DFT results

crystal, symmetry, case, theory, remark, result, lab value
KPbNpCl6, P-31c, -, r2SCAN+U, -, spontaneous magnetization 0.15 T, -
BeZnSi2P4(1 1 0) slab, I-4, "top layer ZnSiP2, then BeSiP2, from the bulk band edges", HSE06 hybrid DFT, -, surface electron affinity χ 3.95 eV, -
CdAl4As4Se, R3m, -, r2SCAN meta-GGA, -, directionally averaged hole effective mass (harmonic mean) 0.305 mₑ, -
ZnGa2GeO6, P-3m1, -, rev-vdW-DF2, -, arithmetic mean of the Voigt and Reuss shear moduli 41.80 GPa; VRH-averaged elastic modulus E 107.2 GPa; elastic modulus C11 244.1 GPa; elastic modulus C12 111.0 GPa; elastic modulus C13 35.49 GPa; elastic modulus C33 67.53 GPa, -
Y6AuAg5, P2/m, "Au-site Hg, 1 in 4", GGA-PBEsol, -, substitution energy 0.54 eV, -
Ca3GeO, Pnma, -, r2SCAN+SOC, "The undoped crystal's own electrons and holes change the coefficient by 10 μV/K or more up to 10¹⁸ per cm³ at 600 K and up to 10¹⁹ at 900 K, and the second set's often at heavier doping and lower temperature too. Those values hang on the gap, and on giving electrons and holes the same relaxation time. r2SCAN usually makes a gap too narrow. HSE06 gives these bands a gap of 0.65 eV", 600 K conductivity-to-relaxation-time ratio (undoped) 0.094 ×10¹⁸ per Ω m s; 900 K conductivity-to-relaxation-time ratio (undoped) 0.62 ×10¹⁸ per Ω m s, -
Cu2O, Cmcm, -, r2SCAN meta-GGA, -, electron effective mass along the a axis 0.77 mₑ; effective mass of electrons along the crystallographic c axis 1.1 mₑ; b-axis electron effective mass 3.5 mₑ, "Cu2O (Pn-3m): electron mass 1 m_e, electron mass 0.96 m_e"
PbBi2HfO6, R3, -, HSE06 hybrid DFT, -, atomic volume 16.2 Å^3/atom, -
Ba4MgAgSn4, Cm, +2.25% shear strain between [100] and [010], r2SCAN meta-GGA, -, density of states within about 0.2 eV of the Fermi energy 0.401 states/eV per atom; E_strain 1.165 meV per atom; tangential stress 0.474 GPa, -
ScBC, Immm, -, r2SCAN meta-GGA, -, product of resistivity and electron mean free path along the least favourable axis 29.2 ×10⁻¹⁶ Ω m², -
Ni2RhPt, P4/mmm, -, r2SCAN+SOC, -, m_orb(Ni) for M ∥ c 0.062 μB; orbital moment μL of Pt for spins parallel to the a axis 0.103 μB, -
La2OCl4, P21/m, -, "an estimate of Ce³⁺'s light (r2SCAN+U ΔSCF and a learned potential's force constants, scaled to measurement)", -, estimated Ce³⁺ 5d→4f emission energy 2.96 eV, -
IrPtB, P21/m, -, r2SCAN meta-GGA, -, "ε″ (interband, 3 eV) 11; ε″ (interband, 5 eV) 8.4", -
VSi2, Fddd, -1.5% biaxial strain in the (100) plane, vdW-DF2, -, softest optical mode frequency at q = 0 (negative if unstable) 184.8 cm⁻¹, -
SrMoSiO6, P-31c, -, r2SCAN meta-GGA, -, atomic volume 12.7 Å^3/atom, -
C8H22MnSi2, P-1, -, HSE06 hybrid DFT, -, calculated direct gap Eg^dir 4.68 eV, -
Ba2YBiO6, R-3, -, r2SCAN meta-GGA, -, ΔE(VB1–VB2) 0.00 eV, -
C18H20N2NiO4, P-1, -, r2SCAN+rVV10, -, shear modulus of elasticity 5.0 GPa; E-modulus 13.3 GPa; ν 0.33; ρ_calc 1.66 g/cm^3; inverse volume compressibility 12.4 GPa; AU 6.6, -
monoclinic GeAs, -, at 300 K, r2SCAN+rVV10, -, frequency below which phonons contribute 50% of κL 50 cm⁻¹; frequency below which phonons contribute 90% of κL 107 cm⁻¹, -
amorphous Ti64B30W6, -, -, r2SCAN meta-GGA, a learned potential made the glass, density d 5.52 g/cm^3, -
silicon replacing gallium at the TiN(111)-on-GaN(10-10) interface, -, 3.03×10¹⁴ per cm², r2SCAN meta-GGA, another sort of site lies lower; the reference site may not be converged; a lone dopant may differ; an idealized interface; this method failed its lab check on Si and Ge, energy of segregation to the interface from within GaN -2.14 eV, -
TiAuIn, P63/mmc, -, r2SCAN meta-GGA, -, intensity reflection coefficient at 450 nm 46 %; intensity reflection coefficient at 550 nm 50 %; intensity reflection coefficient at 633 nm 53 %; intensity reflection coefficient at 650 nm 54 %, -
Ba2Ca2Bi2Se, I4/mmm, -, r2SCAN and r2SCAN+rVV10, -, highest polar LO phonon frequency 342 cm⁻¹, -
Ca3MgCu2, P4/mmm, -, HSE06 hybrid DFT, -, formation enthalpy -0.02 eV per atom, -